Calculated properties

When IrCo5Mo2 (No. 38) is calculated with HSE03 (remark: other calculations of this phase find no net moment), the net magnetic moment is 6.59 μB per formula unit.

We ran r²SCAN+rVV10 on KFr2Sb (No. 216) and found that its magnetic moment is 0.00 μB per formula unit.